Computed values

## γ′-AlNi3
r2SCAN+D3 results
volume of the unit cell (Z = 1): 43.16 Å³
volume per atom: 10.79 Å³

## BiTaO4 (Pnna)
optB86b-vdW results
volume of the unit cell: 334.1 Å³
number of formula units Z: 4
volume per atom: 13.92 Å³